DFT results

With r2SCAN, we obtain for YCu₄Al₈ (space group I4/mmm, #139) a unit cell volume (Z = 2) of 388.9 Å³.